Calculated properties

Rh<sub>5</sub>Ta<sub>4</sub>Sb<sub>5</sub> (I-4) was studied in r2SCAN with spin-orbit coupling, where its r2SCAN Rashba coefficient α<sub>R</sub> at the CBM equals 0.25 eV Å, its single-axis share of the spin texture at the conduction band minimum in r²SCAN equals 99 %, its overall uniaxial spin fraction at the conduction band minimum in r²SCAN equals 50 % and its r2SCAN VBM valley splitting equals 0.000 meV.